Calculated properties

Ca5Ag3 in I4/mcm, (101) surface, ending in half a plane of Ca over Ca and Ag | DFT-r2SCAN | tensile surface stress averaged over directions 0.6 N/m
Fe₅BPb₂ in I4/mcm | DFT (LDA) | magnetic moment 1.43 μB per atom
ScVAs in Pnma | DFT-r2SCAN | calculated band gap 0.00 eV
LaYO₃ in P3m1 | DFT-PBEsol | calculated smallest direct gap 4.340 eV